Zr₃NbTe₈ in R3̄m, no. 166 / r2SCAN+rVV10 / ratio of absorption cross-section to particle volume for a small sphere suspended in water at wavelengths of 400 to 700 nm 17 μm²/μm³ / ratio of absorption cross-section to particle volume for a small sphere suspended in water at wavelengths of 700 to 1350 nm 8.4 μm²/μm³
SrIrO3 in C2/c / DFT (r2SCAN) / average net Bader charge per Sr atom 1.63 e / average net Bader charge per Ir atom 1.74 e / average net Bader charge per O atom -1.12 e
BaHBr(001) [P4/nmm]/AlInAs₂(100) [P4̄m2] [zincblende (110)] heterojunction / r2SCAN+rVV10 with HSE06 band edges / valence band offset (film relative to the substrate) -1.11 eV / conduction band offset (film relative to the substrate) 1.57 eV
LaPdZnSi₂ in I4̄m2, no. 119 / DFT (r2SCAN) / shear modulus of elasticity 66.5 GPa / elastic modulus 167 GPa / Poisson ratio 0.25 / density 6.69 g cm⁻³ / bulk modulus B 113 GPa / universal anisotropy index A^U 0.22